Ti12RhAl3 (space group P4/mmm) by DFT (r2SCAN) => energy above hull 82 meV/atom, cohesive energy 4.79 eV/atom, states at Fermi level 1.08 per eV per atom, unenhanced Sommerfeld coefficient 40.6 mJ/(mol K²), density 4.80 g/cm³
SrAlP (space group Pnma, #62) by DFT (r2SCAN) => energy above hull 57 meV/atom, cohesive energy 3.86 eV/atom, states at Fermi level 0.05 per eV per atom, unenhanced Sommerfeld coefficient 0.36 mJ/(mol K²), density 3.27 g/cm³
Zr2VNi9 (space group P4/mmm, #123) by DFT (r2SCAN) => energy above hull 68 meV/atom, cohesive energy 5.13 eV/atom, states at Fermi level 0.35 per eV per atom, unenhanced Sommerfeld coefficient 9.8 mJ/(mol K²), density 8.61 g/cm³
NiCu6Au (space group P4/mmm) by DFT (r2SCAN) => energy above hull 13 meV/atom, cohesive energy 3.94 eV/atom, states at Fermi level 0.27 per eV per atom, unenhanced Sommerfeld coefficient 5.04 mJ/(mol K²), density 10.95 g/cm³, formation energy with spin-orbit coupling -0.015 eV/atom
Ca3ScMg4 (space group P4/mmm, #123) by DFT (r2SCAN) => energy above hull 44 meV/atom, cohesive energy 2.19 eV/atom, states at Fermi level 0.78 per eV per atom, unenhanced Sommerfeld coefficient 14.64 mJ/(mol K²), density 1.87 g/cm³
Pd8AuGa2 (space group Immm) by DFT (r2SCAN) => energy above hull 25 meV/atom, cohesive energy 4.18 eV/atom, states at Fermi level 0.40 per eV per atom, unenhanced Sommerfeld coefficient 10.4 mJ/(mol K²), density 11.68 g/cm³, formation energy with spin-orbit coupling -0.367 eV/atom
Ca3Au8In (space group R3m, #160) by DFT (r2SCAN) => energy above hull 93 meV/atom, cohesive energy 3.56 eV/atom, states at Fermi level 0.42 per eV per atom, unenhanced Sommerfeld coefficient 11.9 mJ/(mol K²), density 12.01 g/cm³, formation energy with spin-orbit coupling -0.580 eV/atom
Y2TiTaSi2 (space group P-4m2, #115) by DFT (r2SCAN) => energy above hull 19 meV/atom, cohesive energy 5.73 eV/atom, states at Fermi level 0.55 per eV per atom, unenhanced Sommerfeld coefficient 7.74 mJ/(mol K²), density 6.21 g/cm³, formation energy with spin-orbit coupling -0.691 eV/atom
MgAu3 (space group Cmcm) by DFT (r2SCAN) => energy above hull 0.0 meV/atom, cohesive energy 3.40 eV/atom, states at Fermi level 0.24 per eV per atom, unenhanced Sommerfeld coefficient 2.32 mJ/(mol K²), density 14.8 g/cm³, formation energy with spin-orbit coupling -0.417 eV/atom
Cu2MnInSe4 (space group I-42m, #121) by DFT (r2SCAN) => energy above hull 10 meV/atom, cohesive energy 3.50 eV/atom, states at Fermi level 0.40 per eV per atom, unenhanced Sommerfeld coefficient 7.60 mJ/(mol K²), density 5.44 g/cm³
Ti3BBi (space group Cmcm) by DFT (r2SCAN) => energy above hull 88 meV/atom, cohesive energy 4.92 eV/atom, states at Fermi level 0.68 per eV per atom, unenhanced Sommerfeld coefficient 8.00 mJ/(mol K²), density 7.23 g/cm³, formation energy with spin-orbit coupling -0.401 eV/atom
Sr2HfPd3Sb4 (space group P-4m2, #115) by DFT (r2SCAN) => energy above hull 68 meV/atom, cohesive energy 4.06 eV/atom, states at Fermi level 0.40 per eV per atom, unenhanced Sommerfeld coefficient 9.4 mJ/(mol K²), density 7.89 g/cm³, formation energy with spin-orbit coupling -0.816 eV/atom
IrPdPt (space group P3m1, #156) by DFT (r2SCAN) => energy above hull 94 meV/atom, cohesive energy 5.57 eV/atom, states at Fermi level 1.52 per eV per atom, unenhanced Sommerfeld coefficient 10.77 mJ/(mol K²), density 18.54 g/cm³, formation energy with spin-orbit coupling 0.055 eV/atom
HfTi2Ta (space group P4/mmm, #123) by DFT (r2SCAN) => energy above hull 69 meV/atom, cohesive energy 5.87 eV/atom, states at Fermi level 0.91 per eV per atom, unenhanced Sommerfeld coefficient 8.56 mJ/(mol K²), density 9.96 g/cm³, formation energy with spin-orbit coupling 0.049 eV/atom
CuZrVS4 (space group Imma, #74) by DFT (r2SCAN) => energy above hull 8 meV/atom, cohesive energy 5.02 eV/atom, states at Fermi level 0.32 per eV per atom, unenhanced Sommerfeld coefficient 5.25 mJ/(mol K²), density 4.21 g/cm³
Ni3As (space group I-4) by DFT (r2SCAN) => energy above hull 31 meV/atom, cohesive energy 4.37 eV/atom, states at Fermi level 0.51 per eV per atom, unenhanced Sommerfeld coefficient 4.80 mJ/(mol K²), density 8.91 g/cm³